Ba₁₂La₇LuTi₈Nb₈O₆₀ [P3m1] by r²SCAN → conventional cell volume 1287 Å³, number of formula units Z 1
ordered CdS₀.₂₅Se₀.₇₅ [Cmmm] by GGA-PBEsol → cell volume (16 atoms) 344.6 Å³
BN [Fm-3m] by GGA-PBEsol → unit-cell volume (8 atoms) 42.18 Å³
GdMgAsO [P4/nmm] by r²SCAN → unit-cell volume 150.1 Å³, number of formula units Z 2
Zr₄Pb₃C₃ [R3̄m] by r²SCAN → unit-cell volume (hexagonal axes, 30 atoms) 573.3 Å³
C₆H₈B₂Se₄ [P1̄] by r2SCAN+D3(BJ) → volume of the conventional unit cell 279.1 Å³, number of formula units Z 1, volume per atom 13.96 Å³
BaAg₅ [P6/mmm] by r2SCAN+SOC → volume of the conventional unit cell 136.2 Å³, number of formula units Z 1
Mn₄Al₃GaGe₄ [I4mm] by r²SCAN → unit cell volume (24 atoms) 357.6 Å³
Li₅N [C2/c] by r²SCAN → cell volume V 327.4 Å³, number of atoms in the cell 24
Mn₂CoNiP₂ [Pmn2₁] by LDA → conventional cell volume (12 atoms) 127.4 Å³
ReSSe [R3m] by LDA → cell volume V (hexagonal axes, Z = 3) 159.6 Å³, volume per atom 17.73 Å³
L10 TiRh by GGA-PBE → unit cell volume (2 atoms) 29.91 Å³
CuGeO₃ [R3c] by SevenNet-l3i5 (machine-learned potential) → volume of the conventional unit cell (hexagonal axes, Z = 6) 296.3 Å³, volume per atom 9.875 Å³
Ag₄Hg₂Sn₂SeS₇ [P1] by GGA-PBEsol → volume of the unit cell 389.4 Å³, number of formula units Z 1, volume per atom 24.34 Å³
CoGeO₃ [R32] by rigid-ion Morse (force field) → conventional cell volume (hexagonal axes, 30 atoms) 294.4 Å³, volume per atom 9.815 Å³
wurtzite MgTe by PBE+D3(BJ) → unit-cell volume (4 atoms) 131.6 Å³
CaCo2As2 [I4/mmm] by GGA-PBE → unit cell volume 165.6 Å³, number of atoms in the cell 10
ZrP [Fm-3m] by GGA-PBEsol → unit cell volume 143.5 Å³, number of atoms in the cell 8
CaTi2SnO6 [Amm2] by r2SCANh → cell volume V 255.2 Å³, number of formula units Z 2
DyCoSn₂ [P4/nmm] by r2SCAN+rVV10 → volume of the unit cell (8 atoms) 171.5 Å³, volume per atom 21.44 Å³
TiSnSi₂O₈ [P3m1] by r²SCAN → cell volume 256.5 Å³, number of formula units Z 1
BaAgTeCl [P4/nmm] by r2SCAN+rVV10 → cell volume 228.9 Å³, number of atoms in the cell 8
ZrReSn2S8 [C2/m] by r2SCAN+D3(BJ) → unit-cell volume (24 atoms) 540.5 Å³
BaBiO₂I [I4mm] by GGA-PBEsol → cell volume V 237.4 Å³, number of formula units Z 2, volume per atom 23.74 Å³